Simulation summary

When tetragonal GaAg2BS4 (I-4) is calculated with G0W0@r²SCAN, with spin-orbit coupling where it matters, averaged at 300 K, over all directions, the direction-averaged hole mass from G0W0 is 1.022 m0. When ilmenite-type TiZnO3 (R-3) is calculated with G0W0@r²SCAN, with spin-orbit coupling where it matters, averaged at 300 K, over all directions, the direction-averaged hole mass from G0W0 is 1.60 m0.